First-principles data

Compound  Symmetry  Theory  Result
monoclinic Ta5HfC4  C2/m, #12  DFT-r2SCAN  volume of the conventional unit cell (Z = 2) 262.4 Å³
Ta2V2CN  P-3m1  DFT-r2SCAN  volume of the conventional unit cell (Z = 1) 73.19 Å³; volume per atom 12.20 Å³
tetragonal MgLiRbS2  I-4m2, #119  DFT-r2SCAN  volume of the conventional unit cell (10 atoms) 233.6 Å³
rhombohedral NaSbTe2  R3m, #160  DFT-HSE06  volume of the conventional unit cell (hexagonal axes, 12 atoms) 383.7 Å³